DFT results

[DFT (r2SCAN)] YPt₃P in P4mm: lattice constant a = 3.975 Å, lattice constant c = 5.488 Å, density = 13.50 g/cm³, mean distance to the nearest neighbour = 2.428 Å
[DFT-PBEsol] MgCe in Pm-3m, (110) slab, film 8.0 angstroms in thickness: mean distance to the nearest neighbour = 3.233 Å, distance between the film's outermost nuclei = 5.384 Å, shortest distance between two atoms = 3.200 Å